crystal & space group & functional & result \\
\hline
Cr & Im3̄m & DFT-PBEsol & unit-cell volume 22.33 Å³; number of atoms in the cell 2; volume per atom 11.16 Å³ \\
PtIn₂ & Fm3̄m & DFT-r2SCAN & unit-cell volume 262.3 Å³; number of formula units Z 4 \\